compound  space group  functional  conventional cell volume [Å³]  number of atoms in the cell  volume per atom [Å³]
MoSeTe  P63mc  LDA  132.3  6  22.04